DFT results

crystal & space group & case & functional & result \\
\hline
AuCrS4 & P2/m & at 300 K & r²SCAN & lattice component of thermal conductivity (κ$_l$) 23 W/mK; lattice thermal conductivity without isotope scattering 23 W/mK; lattice thermal conductivity at a grain size of 100 nm 12 W/mK; phononic thermal diffusivity 12 mm²/s; C$_V$ per unit volume 1.88 MJ/(m³ K); heat-capacity-weighted anharmonic linewidth (% of frequency) 0.52 \\
monoclinic Ca1 Fe1 La1 O6 Ti1 & Pc, #7 & - & r2SCAN+U shifted to the HSE06 gap & refractive index at 45° from [001] at a wavelength of 589 nm 2.29; refractive index n along [010] at λ = 589 nm 2.30; n (λ = 589 nm, E at 10° to a) 2.31 \\